GGA-PBEsol gives Zr$_{2}$N (space group P4$_{2}$/mnm) (in the Ti$_{2}$N lattice) a density of states within about 0.2 eV of the Fermi level of 0.508 states/eV per atom.

r²SCAN predicts that GaPd$_{2}$Ti$_{2}$Sb (space group I$\bar{4}$2d) has a mean electronic permittivity of 21.90.

HSE06+D3(BJ) gives MoVS$_{3}$Se (space group P1) a theoretical band gap of 0.00 eV.

r2SCAN+rVV10 gives Fddd TiSi2(001) on R3m InSe(0001) (remark: this method failed a lab check: work of separation) a work of separation of 0.51 J/m².

r²SCAN gives Pd$_{9}$V$_{2}$Te (space group P4/mmm) an electrons per atom (filled shells, V 3d) of 3.6, a band centre from the Fermi level (filled shells, V 3d) of -1.92 eV, an electrons per atom (filled shells, Pd 4d) of 9.3, a band centre from the Fermi level (filled shells, Pd 4d) of -2.93 eV, an electrons per atom (filled shells, Te 5s) of 1.8 and a band centre from the Fermi level (filled shells, Te 5s) of -12.30 eV.

r²SCAN gives ordered MgSe$_{0.5}$Te$_{0.5}$ (space group R3m) (biaxially strained by -2.4% in the (0001) plane) a lowest optical phonon at the zone centre (negative if imaginary) of 46.67 cm⁻¹.

r2SCAN+rVV10 predicts that V$_{2}$GaC (0001) [P6$_{3}$/mmc] on top of Pd$_{4}$Se (100) [P$\bar{4}$2$_{1}$c] has a work of separation of 4.95 J/m², a shortest distance across of 2.56 Å and a contact potential of -0.05 eV.

PBE0@PBE predicts that ordered MgGe$_{0.5}$Si$_{0.5}$O$_{3}$ (space group Cc) (+2.4% strain applied along the [001] axis) has a theoretical band gap of 6.04 eV.

r²SCAN predicts that Sn$_{3}$AlCa$_{4}$ (space group Pmm2) has a volume of 29.9 Å³/atom.

r2SCANh gives ordered Hf$_{0.125}$Ti$_{0.875}$O$_{2}$ (space group P1) a theoretical band gap of 3.73 eV.

GGA-PBEsol predicts that K2Mg3SnP4 (space group C222) (remark: doubtful) has a hole mass (harmonic mean over directions) of 0.662 m_e.

r²SCAN predicts that UH2Te (space group Pmmn) has a theoretical least direct gap of 0.40 eV and a theoretical band gap with spin-orbit coupling of 0.19 eV.

r2SCAN+rVV10 with HSE06 band edges gives Sn$_{In}$ in InCdAgSe$_{3}$ (space group Cm) (Δμ at the growth limit of lowest defect ΔH$_{f}$) a formation energy with Fermi level in mid gap of 0.30 eV.

r2SCAN+rVV10 gives the (114) surface plane of In$_{3}$AgP$_{2}$Te$_{2}$ (space group P$\bar{4}$m2) (In-terminated, with PTe beneath) an outer atoms move out from slab middle (In) of -0.63 Å.

r2SCAN+rVV10 gives C$_{7}$H$_{2}$Cl$_{3}$N (space group P2$_{1}$/c) a field gradient Vzz (N) of -1.57 ×10²¹ V/m², a field gradient's asymmetry (N) of 0.93, a quadrupole coupling size (N) of 0.777 MHz and a highest NQR line (N) of 0.764 MHz.

r²SCAN predicts that Pb$_{2}$MgB$_{2}$O$_{6}$ (space group C2/m) has an electrons per atom (filled shells, Pb 6s) of 1.9, a band centre from the valence band top (filled shells, Pb 6s) of -5.61 eV, an electrons per atom (filled shells, Pb 6p) of 0.9, a band centre from the valence band top (filled shells, Pb 6p) of -3.41 eV, an electrons per atom (filled shells, B 2p) of 1.0 and a band centre from the valence band top (filled shells, B 2p) of -4.78 eV.

r2SCAN+rVV10 predicts that CaN$_{2}$Cl$_{2}$ (space group C2/m) has an electrons per atom (filled shells, N 2p) of 3.0, a band centre from the valence band top (filled shells, N 2p) of -3.55 eV, an electrons per atom (filled shells, Cl 3p) of 5.7 and a band centre from the valence band top (filled shells, Cl 3p) of -0.86 eV.

r²SCAN predicts that Zn$_{6}$CuPt$_{2}$ (space group C2/m) has a colour CIELAB (L*) of 83, a colour CIELAB (a*) of 1, a colour CIELAB (b*) of 5 and a colour CIELAB (C*) of 5.

r2SCAN+rVV10 gives InSbTe$_{3}$ (space group R3m) a gap slope with pressure of -121 meV/GPa, a theoretical gap slope with log volume of 3.34 eV, a theoretical least direct gap slope with log volume of 2.54 eV and a hydrostatic bulk modulus of 27.6 GPa.

HSE06+BSE predicts that H4Hg2N2BrCl (space group Pmm2) has a binding energy of the lowest direct exciton of 0.491 eV and a refractive index at 589 nm with excitons of 2.109.

r²SCAN predicts that ZrBaSi$_{2}$O$_{7}$ (space group C2) has a shear modulus of 59.9 GPa, a Young's modulus of 156 GPa, a Poisson ratio of 0.30, a density of 4.44 g/cm³, a hydrostatic bulk modulus of 127 GPa and a universal anisotropy index of 1.9.

HSE06+BSE gives TeO$_{2}$ (space group Fdd2) (biaxially strained by +1% in the (001) plane) a binding energy of the lowest direct exciton of 0.523 eV, an energy of the lowest bright exciton of 4.509 eV and a refractive index at 589 nm with excitons of 2.342. In the lab, unstrained TeO2 (P41212) shows a refractive index of 2.35.

r2SCAN with HSE06 band edges gives V$_{S}$ in monoclinic NaSbS$_{2}$ (space group C2/c) a transition level above valence band (+2/0) of 0.31 eV and a transition level below conduction band (+2/0) of 1.26 eV.

r²SCAN predicts that Ga$_{3}$IrRh$_{2}$Hf$_{3}$ (space group P$\bar{6}$2m) has a field gradient Vzz (Rh) of 16.5 ×10²¹ V/m² and a field gradient's asymmetry (Rh) of 0.00.